DFT results

| Formula | Space group | System | Theory | Result |
|---|---|---|---|---|
| KBi(IO3)3(OH) | P-1, triclinic | - | r2SCAN | electron eff. mass (3° off the (100) normal) 1.1 m_0; effective electron mass along a direction 4° from [010] 1.4 m_0; electron effective mass along a direction 5° from the reciprocal axis c* 5.4 m_0 |
| Sc4CoNi3 | P4/mmm | - | PBEsol | lattice constant a 3.096 Å; cell length c 12.56 Å |
| SmAsTe | Pnma, orthorhombic | - | r²SCAN+rVV10 | K/G 1.51; speed of sound (longitudinal) 4.21 km/s; shear sound velocity 2.50 km/s; Debye-averaged speed of sound 2.77 km/s; Θ_D 278 K; minimum lattice thermal conductivity κ_min 0.58 W/(m·K) |
| InAl2P2Bi | Cm, monoclinic | - | B1WC | computed band gap E_g 1.20 eV |
| GdLu7O12 | I2_12_12_1, orthorhombic | temp. 300 K | r2SCAN | phonon frequency at which cumulative κ_lat reaches 50% of the total 47 cm-1; phonon frequency at which cumulative κ_lat reaches 90% of the total 114 cm-1 |
| RbSH | I4/m | - | HSE06 | computed band gap E_g 4.61 eV |
| Ca2AlTaO6 | Fm-3m | - | revTPSS | average electron effective mass 0.76 m_0 |
| Ba6PtAs2 | C2/m, monoclinic | - | PET-MAD-S 1.6 (machine-learned potential) | wavenumber of the lowest-lying optical phonon at the Brillouin zone centre (negative if imaginary) 32.93 cm-1 |
| HfPd4Ga3 | R-3m | - | r2SCAN | density of electronic states g(E) within roughly 0.2 eV on either side of the Fermi level 0.478 states/eV per atom |
| Cs4CdPdTe4 | Ibam, orthorhombic | - | r²SCAN+rVV10 | formation energy -0.93 eV/atom |
| AlV4S8 | F-43m | (111) surface, ending in V over 3 S and, on the other side, ending in Al over S | r2SCAN | average surface energy of the two slab faces 0.72 J/m^2; azimuthally averaged mean surface stress (tensile > 0) -0.6 N/m |
| Hf4NbVGe4 | P4/m, tetragonal | - | HSE06 | computed band gap E_g 0.00 eV |